Calculated properties

We ran PBEsol on GaAlP2 (P3m1) and found that its volume of the unit cell is 81.18 Å³, its number of atoms in the cell is 4 and its volume per atom is 20.30 Å³. We ran r²SCAN+D3(BJ) on NbPt2Se3Te3 (P3m1) and found that its unit cell volume (9 atoms) is 216.0 Å³ and its volume per atom is 24.00 Å³. We ran r²SCAN+rVV10 on Al₃PAs₂ (Imm2) and found that its cell volume (12 atoms) is 263.1 Å³. When RhAu2Zn3 (P4/mmm) is calculated with r²SCAN+rVV10, the unit cell volume is 87.68 Å³ and the number of formula units Z is 1. When CdSr₄O₅ (C2/m) is calculated with PBEsol, the volume of the unit cell (20 atoms) is 321.3 Å³. When BaTi₂Nb₂O₆ (P4/mmm) is calculated with HSE06, the cell volume (Z = 1) is 136.2 Å³. When Ba₂Cd₂Sb₂O (I4/mmm) is calculated with PBEsol, the unit cell volume is 393.8 Å³ and the number of atoms in the cell is 14. When LaIrS (P2₁3) is calculated with r2SCAN, the unit cell volume (Z = 4) is 248.3 Å³. When hcp Sc is calculated with PBEsol, the volume of the unit cell (2 atoms) is 47.30 Å³. When CsCoSiO4 (Pna21) is calculated with PBE+U, the unit cell volume is 494.5 Å³ and the number of atoms in the cell is 28. When Y₂IrNi (Fm-3m) is calculated with r2SCAN, the conventional cell volume (Z = 4) is 313.6 Å³. When Li₃SmSb₂ (P-3m1) is calculated with r2SCAN, the volume of the conventional unit cell (Z = 1) is 131.8 Å³. We ran HSE06 on AgLaRu₂Ge₂ (P4mm) and found that its unit cell volume (6 atoms) is 116.1 Å³. We ran rigid-ion Morse (force field) on LiAlO₂ (P6₃/mmc) and found that its conventional cell volume is 79.60 Å³ and its number of atoms in the cell is 8. We ran PET-OMAD-S (machine-learned potential) on Nb₃Mo₄ (C2/m) and found that its unit-cell volume (Z = 2) is 226.6 Å³. When Zr₂MoIn (P4/mmm) is calculated with LDA, the unit cell volume is 76.69 Å³, the number of atoms in the cell is 4 and the volume per atom is 19.17 Å³. When CuAu-ordered Ga₂PAs (P-4m2) is calculated with PET-OMAD-S (machine-learned potential), the cell volume is 85.47 Å³ and the number of formula units Z is 1. When Ca3CdRu2Zn6 (R3m) is calculated with PET-OMAD-S (machine-learned potential), the unit cell volume (hexagonal axes, Z = 3) is 626.8 Å³. When NaZr₂Nb₂Ge₂O (P4/nmm) is calculated with r2SCAN, the volume of the conventional unit cell is 286.9 Å³ and the number of atoms in the cell is 16. We ran r²SCAN+rVV10 on GdZn₃P₃ (P6₃/mmc) and found that its unit-cell volume (Z = 2) is 269.6 Å³. When Zn₃Al (Imm2) is calculated with PET-OMat-S (machine-learned potential), the unit cell volume (8 atoms) is 125.8 Å³. When HfSTe (F-43m) is calculated with r2SCAN, the cell volume is 1358 Å³ and the number of formula units Z is 16. We ran PW91 on c-Si and found that its cell volume is 163.8 Å³, its number of atoms in the cell is 8 and its volume per atom is 20.47 Å³. We ran r2SCAN on orthorhombic BaBr₂ (Pnma) and found that its unit cell volume is 414.6 Å³ and its number of formula units Z is 4.